Computed values

BaPtSi (space group #198), CB electrons by HSE06 with spin–orbit coupling -> Seebeck coefficient at 600 K and a carrier concentration of 1e+18 cm⁻³ 13 μV/K, Seebeck coefficient at 600 K and a carrier concentration of 1e+19 cm⁻³ 13 μV/K, Seebeck coefficient at 600 K and a carrier concentration of 1e+20 cm⁻³ 12 μV/K, Seebeck coefficient at 600 K and a carrier concentration of 1e+21 cm⁻³ 4 μV/K
chalcopyrite lithium aluminum telluride, hole carriers by r2SCAN with spin–orbit coupling -> Seebeck coefficient at 600 K and a carrier concentration of 1e+18 cm⁻³ 599 μV/K, Seebeck coefficient at 600 K and a carrier concentration of 1e+19 cm⁻³ 404 μV/K, Seebeck coefficient at 600 K and a carrier concentration of 1e+20 cm⁻³ 230 μV/K, Seebeck coefficient at 600 K and a carrier concentration of 1e+21 cm⁻³ 98 μV/K
SrHfTeO6 (space group #163), hole carriers by r2SCAN with spin–orbit coupling -> Seebeck coefficient at 600 K and a carrier concentration of 1e+18 cm⁻³ 793 μV/K, Seebeck coefficient at 600 K and a carrier concentration of 1e+19 cm⁻³ 595 μV/K, Seebeck coefficient at 600 K and a carrier concentration of 1e+20 cm⁻³ 397 μV/K, Seebeck coefficient at 600 K and a carrier concentration of 1e+21 cm⁻³ 202 μV/K